At the r²SCAN level, HfNbAs (hafnium niobium arsenide) in #62 shows a unit cell volume (Z = 4) of 215.0 Å³. According to r2SCAN+rVV10, Y₃MgN (yttrium magnesium nitride) in #221 has a unit cell volume (5 atoms) of 115.3 Å³. According to r2SCAN+rVV10, BiZr4Te3 in Pmmn has a volume of the unit cell (16 atoms) of 411.5 Å³. According to r2SCAN+rVV10, GeTeSe in #15 has a conventional cell volume of 735.1 Å³ and a number of atoms in the cell of 24.